DFT results

Compound & Space group & System & Functional & Remark & Result \\
\hline
RbO3 & P21/c & - & r2SCAN and HSE06 & - & highest polar longitudinal frequency 1085 cm-1 \\
tetragonal V7Sn & No. 139 & - & r2SCAN meta-GGA & - & magnetisation 0.069 T; spin polarisation at Fermi level -4 % \\
trigonal TlPdIO6 & No. 149 & - & r2SCAN meta-GGA & - & electrons per atom (filled shells, I 5p) 1.5; band centre from the valence band top (filled shells, I 5p) -6.53 eV; electrons per atom (filled shells, O 2p) 4.8; band centre from the valence band top (filled shells, O 2p) -3.05 eV \\
orthorhombic CaNi5Al7 & No. 44 & - & r2SCAN meta-GGA & - & elastic constant (C44) 71.8 GPa; elastic constant (C55) 61.8 GPa; elastic constant (C66) 71.3 GPa \\
cubic Mn3Ir & No. 223 & - & PBEsol+DMFT & not the ground state & largest lasting moment of a d shell in the paramagnet 3.633 μB; largest instantaneous moment of a d shell 3.786 μB \\
tetragonal MgAu5Zn & No. 123 & - & r2SCAN meta-GGA & - & reflectance (450 nm) 54 %; reflectance (550 nm) 81 %; reflectance (633 nm) 84 %; reflectance (650 nm) 85 % \\
orthorhombic BaLa2Te4 & No. 63 & - & r2SCAN+rVV10 and r2SCAN & - & strongest infrared line 114 cm-1; strongest infrared line's intensity 535 km/mol; total infrared intensity 1590 km/mol; highest polar longitudinal frequency 176 cm-1 \\
hexagonal SrIr6SiSb3 & No. 187 & 121Sb Mössbauer resonance & r2SCAN meta-GGA & - & isomer shift against InSb (Sb) 2.38 mm/s; quadrupole coupling (Sb) 3.63 mm/s; field gradient Vzz (Sb) -8.29 ×10²¹ V/m²; field gradient's asymmetry (Sb) 0.85 \\
tetragonal AgLaSn & No. 139 & - & r2SCAN meta-GGA & - & density 7.428 g/cm³; mean distance to the nearest neighbour 3.059 Å; lattice constant a 4.542 Å; lattice constant c 15.84 Å; mean distance from the Ag site to its 12 nearest neighbours 3.203 Å \\
rhombohedral C15H21Br3 & No. 146 & - & r2SCAN + spin-orbit coupling & - & valence spin splitting 5 meV; valence spin splitting coefficient α 0.07 eV Å; conduction spin splitting 0.00 meV; conduction spin splitting coefficient α 0.10 eV Å \\
monoclinic lanthanum calcium borate (CaLa2B10O19) & No. 5 & - & r2SCAN meta-GGA & - & largest shear thickness coupling k2 3.0 %; largest clamped film e31f 0.42 C/m²; largest harvesting figure 2.2 GPa \\
monoclinic erbium chloride (ErCl3) & No. 12 & - & HSE06 hybrid DFT & - & electronic permittivity 2.79; refractive index 1.67; birefringence 0.075; reflectance below the gap 0.063; electronic polarisability 10.3 Å³ per formula unit \\
trigonal ordered NaNbSe1.5S0.5 & No. 156 & - & MACE-MPA-0 (machine-learned potential) & - & bulk modulus 74 GPa \\
monoclinic C12H11ClO & No. 9 & - & r2SCAN+rVV10 & - & bulk over shear modulus 1.87; longitudinal sound speed 3.89 km/s; transverse sound speed 2.17 km/s; mean sound speed 2.42 km/s; Debye temperature 343 K; minimum lattice thermal conductivity 1.0 W/(m K) \\
tetragonal Y2MgNi4Ga3 & No. 115 & - & r2SCAN meta-GGA & metallic, and in good metals electrons carry most of the heat & bulk over shear modulus 3.52; longitudinal sound speed 4.74 km/s; transverse sound speed 2.15 km/s; mean sound speed 2.43 km/s; Debye temperature 284 K; minimum lattice thermal conductivity 0.78 W/(m K) \\
orthorhombic uranyl hydroxide (UO2(OH)2) & No. 64 & - & r2SCAN+rVV10 & - & layer thickness between outermost nuclei 3.34 Å; layer spacing in the crystal 5.11 Å; shortest contact between layers 1.78 Å \\
orthorhombic CoNi14Ru & No. 38 & - & r2SCAN meta-GGA & - & states at the Fermi level 1.06 per eV per atom \\
orthorhombic magnesium germanium nitride (MgGeN2) & No. 33 & temperature: 300 & Boltzmann equation in PET-MAD, on a structure that the potential relaxed and DFT didn't & - & mean lattice thermal conductivity at 300 K by the Boltzmann equation in a learned potential 62.86 W/(m K); lattice thermal conductivity in its best direction at 300 K by the Boltzmann equation in a learned potential 67.58 W/(m K); lattice thermal conductivity in its worst direction at 300 K by the Boltzmann equation in a learned potential 59.89 W/(m K); ratio of the best direction's lattice thermal conductivity to the worst's at 300 K by the Boltzmann equation in a learned potential 1.13; mean lattice thermal conductivity with one isotope of each element at 300 K by the Boltzmann equation in a learned potential 69.05 W/(m K); mean width of the phonons, as a share of their frequency, at 300 K by the Boltzmann equation in a learned potential 0.40 % \\
AlSCl & - & neutral S-site vacancy (V_S) in a sheet, 36-site supercell, all Δμ = 0 relative to the elemental phases & DFT (PBEsol) & - & defect formation energy 3.93 eV \\
monoclinic Ag3HfF7 & No. 8 & Ag-site vacancy (V_Ag), Wyckoff 4b, (x, y, z) = (0.01, 0.21, 0.6) & HSE06 hybrid DFT & further charges may be stable & transition level above valence band (0/-1) 0.80 eV; transition level below conduction band (0/-1) 2.69 eV \\
AgPdSe4 & P2/c & - & r2SCAN meta-GGA & - & energy of formation -0.15 eV per atom \\
triclinic C14H22N8O12 & No. 2 & - & r2SCAN+rVV10 & - & hole mass (at 11° from [110]) 22 m_e \\
monoclinic RuHCl6 & No. 12 & - & r2SCAN+rVV10 & - & mean spins with what they induce (Ru) 3 μB \\
monoclinic BiSb2GaTe6 & No. 8 & ultrathin sheet, 3-layer stack & rVV10 & - & cleavage energy 0.44 J/m² \\